Simulation summary

When SnSi3Ge3C (space group Cm) is calculated with DFT-HSE06 (remark: doubtful: it includes the strain energy of another functional's geometry), the energy of mixing from SnSi6C and SnGe6C in the Cm structure is 30.16 meV/atom.